Simulation summary

[r2SCAN+rVV10] C2H5FeN2O2S in P21/c: hole effective mass along a = 2.5 m_0, hole eff. mass (b direction) = 12 m_0, hole effective mass perpendicular to the ab plane = 16 m_0
[r2SCAN+rVV10] C₆H₆AgNO₃S in P2₁/c: hole eff. mass (b direction) = 3.0 m_0, effective hole mass along a direction tilted 3° from the normal to the a–b plane = 7.2 m_0, effective hole mass along a direction 3° from the a axis = 20 m_0